Computed values

[PBEsol] TiPd2Zn (space group P4/mmm, no. 123): cell volume V (4 atoms) = 58.20 Å³
[r²SCAN+rVV10] Th3SiBi2 (space group Fddd, no. 70): cell volume V = 3035 Å³, number of atoms in the cell = 96
[r2SCAN] Na2CdSbS4 (space group P-4, no. 81): unit-cell volume = 445.1 Å³, number of formula units Z = 2, volume per atom = 27.82 Å³
[r²SCAN+U+rVV10] KCrBr3 (space group Cc, no. 9): unit-cell volume = 1165 Å³, number of formula units Z = 8
[r²SCAN+rVV10] CaPdBi (space group Pnma, no. 62): unit cell volume (12 atoms) = 285.2 Å³
[PBE] Cr2MnFe (space group P4/mmm, no. 123) (remark: doubtful): unit cell volume = 45.25 Å³, number of atoms in the cell = 4
[PET-OMAD-S (machine-learned potential)] Zn6Hg2S6TeSe (space group Imm2): unit cell volume = 705.4 Å³, number of formula units Z = 2
[r2SCAN] Ti2MoPb (space group P4/mmm, no. 123): unit cell volume (Z = 1) = 71.36 Å³, volume per atom = 17.84 Å³
[PBEsol] MgZn2N2 (space group P-3m1, no. 164): cell volume V = 54.02 Å³, number of atoms in the cell = 5
[PBEsol] chalcopyrite MgSiN2 (space group I-42d): unit cell volume (Z = 4) = 169.8 Å³
[r2SCAN] FeRhGe (space group P4/nmm, no. 129): cell volume V (6 atoms) = 81.48 Å³
[SevenNet-l3i5 (machine-learned potential)] AuCd2 (space group Fm-3m): volume of the conventional unit cell = 293.3 Å³, number of formula units Z = 4
[PET-OMAD-S (machine-learned potential)] Ba2Zn2In (space group C2/c, no. 15): cell volume (20 atoms) = 590.4 Å³
[r2SCAN] ScAlO3 (space group R32): volume of the unit cell (hexagonal axes, 30 atoms) = 303.0 Å³
[r²SCAN+U] NiIn2O4 (space group P4_122, no. 91): unit-cell volume = 348.0 Å³, number of atoms in the cell = 28
[r²SCAN+rVV10] Rb6InAs3 (space group P2_1/m, no. 11): unit cell volume (20 atoms) = 709.0 Å³
[r2SCAN] CaIn2S4 (space group Imma, no. 74): unit-cell volume = 677.9 Å³, number of formula units Z = 4
[rVV10] Sn2SSeTe2 (space group P3m1, no. 156) (remark: doubtful: it relaxed to a cell whose proportions differ from the given one's by over 8%): conventional cell volume = 171.3 Å³, number of formula units Z = 1, volume per atom = 28.55 Å³
[r2SCAN] Cu3GeS4 (space group Pmn2_1, no. 31): cell volume (16 atoms) = 287.7 Å³
[PBEsol] BaZnAsF (space group P4/nmm, no. 129): conventional cell volume (Z = 2) = 165.5 Å³, volume per atom = 20.68 Å³
[PBE] HfZrMoW3 (space group R3m, no. 160): cell volume V (hexagonal axes, 18 atoms) = 332.7 Å³
[PBEsol] La8Co3Pd (space group R-3m): cell volume V (hexagonal axes) = 1021 Å³, number of formula units Z = 3, volume per atom = 28.35 Å³
[r2SCAN] Li4InSbO6 (space group C2, no. 5): unit cell volume = 240.5 Å³, number of formula units Z = 2
[r2SCAN] LaCo3Al3 (space group P4/nmm, no. 129): unit cell volume = 215.9 Å³, number of formula units Z = 2, volume per atom = 15.42 Å³
[r2SCAN] Ac4SbS3 (space group C2/m): volume of the conventional unit cell (16 atoms) = 496.5 Å³
[PBEsol] La6In2AlGe (space group F222): conventional cell volume = 1161 Å³, number of formula units Z = 4
[LDA] Pb2SO (space group Pmc2_1, no. 26): cell volume = 180.8 Å³, number of atoms in the cell = 8
[r2SCAN] Cd2GaIn3O8 (space group R-3m, no. 166): volume of the unit cell (hexagonal axes) = 561.0 Å³, number of formula units Z = 3
[r2SCAN] Sc2RuCo (space group P4/mmm, no. 123): conventional cell volume (Z = 1) = 62.50 Å³, volume per atom = 15.62 Å³
[PET-OMAD-S (machine-learned potential)] Ti2NiPtGe2 (space group P-4m2, no. 115): volume of the conventional unit cell (6 atoms) = 95.88 Å³
[MACE-MPA-0 (machine-learned potential)] KHf2PbO6 (space group C2/c, no. 15): volume of the conventional unit cell (Z = 4) = 722.7 Å³
[r²SCAN+rVV10] C5H3ClN2O2 (space group P2_1/c, no. 14): cell volume V = 582.9 Å³, number of atoms in the cell = 52